First-principles data

Crystal	Space group	Method	Remark	Result
tetragonal Rh₂BaGeAs	No. 107	r²SCAN+SOC	-	cell volume (Z = 2) 216.3 Å³
orthorhombic NiFe₃	No. 65	r²SCAN	-	volume of the conventional unit cell (Z = 2) 91.92 Å³; volume per atom 11.49 Å³
cubic Rh₇Y₄Ge₆	No. 229	r²SCAN	-	volume of the conventional unit cell 583.8 Å³; number of atoms in the cell 34
rhombohedral Sn₂Co₃S₂	No. 166	GGA-PBE	-	unit cell volume (hexagonal axes, Z = 3) 331.0 Å³
Cu3Au-type Ir₃V	-	SCAN+rVV10	-	unit-cell volume 52.97 Å³; number of formula units Z 1
Sc2Pd2AgAu	Amm2	PET-MAD-S 1.6 (machine-learned potential)	-	unit cell volume (12 atoms) 211.0 Å³
orthorhombic Ga₂Au₂SeTe₃	No. 42	PET-MAD-S 1.6 (machine-learned potential)	doubtful: it relaxed to a cell whose proportions differ from the given one's by over 8%	volume of the conventional unit cell 789.4 Å³; number of atoms in the cell 32
hexagonal Hf₂N₂Se	No. 194	GGA-PBEsol	-	unit cell volume 145.6 Å³; number of atoms in the cell 10; volume per atom 14.56 Å³